{"formula": "ordered In0.875Al0.125P0.125Sb0.875", "sg": "Pm", "xc": "PET-OMat-S (machine-learned potential)", "B0 [GPa]": 38}
{"formula": "tin dioxide", "sg": "P-3m1", "measured": "SnO2 (P42/mnm): bulk modulus = 212.3 GPa (adiabatic)", "xc": "r²SCAN+rVV10", "B0 [GPa]": 72}
{"formula": "Ba2RhZn3", "sg": "Fmmm", "xc": "r2SCAN", "B0 [GPa]": 37}
{"formula": "La4Si4I3", "sg": "C2/m", "xc": "r²SCAN+rVV10", "B0 [GPa]": 47}
{"formula": "NaLi2PO4", "sg": "Pnma", "xc": "r2SCAN", "B0 [GPa]": 68}
{"formula": "Cd6Zn2Se5Te3", "sg": "P3m1", "xc": "Stillinger-Weber (force field)", "B0 [GPa]": 51}
{"formula": "Zr2PTe", "sg": "R3m", "xc": "r2SCAN", "B0 [GPa]": 108}
{"formula": "CuAlHfS4", "sg": "Imma", "xc": "r2SCAN", "B0 [GPa]": 92}
{"formula": "Fe2Ir3Zn", "sg": "P4/mmm", "xc": "r2SCAN", "B0 [GPa]": 244}
{"formula": "YMg11Al", "sg": "C2/m", "xc": "r2SCAN", "B0 [GPa]": 44}
{"formula": "Hf2InN", "sg": "P63/mmc", "xc": "PBEsol", "B0 [GPa]": 157}
{"formula": "Fe2MnAl", "sg": "Amm2", "xc": "r2SCAN", "B0 [GPa]": 147}